r²SCAN run on double perovskite LiLa₂OsO₆ finished: Curie Weiss temperature = -127 K; vs lab value: Curie-Weiss temperature = -154 K (double perovskite)
r²SCAN run on CaRu₃B₂ [P6/mmm, hexagonal] finished: Curie Weiss temperature = 216 K
r2SCAN+U run on Cu₂UO₂(PO₄)₂ [C2/m, monoclinic] finished: Curie Weiss temperature = -25 K
r2SCAN+U+rVV10 run on CsCo₂ScCl₈ [C2/m, monoclinic] finished: Curie Weiss temperature = -3.3 K
r²SCAN run on Ba₃Ti₂TaO₉ [P3̄m1, trigonal] finished: Curie Weiss temperature = 327 K
r²SCAN run on RbLiRuF₆ [P312, trigonal] finished: Curie Weiss temperature = 0.62 K
r²SCAN run on CoRu₃Ga₄ [P4/mmm, tetragonal] (remark: With all its spins parallel, the crystal lies 14 meV per spin above this order in r2SCAN, which is far less than in the model. So its spins don't follow the model, and none of these values can be relied on) finished: Curie Weiss temperature = -149 K
r²SCAN run on Bi₂RuO₅ [P2₁/c, monoclinic] finished: Curie Weiss temperature = -415 K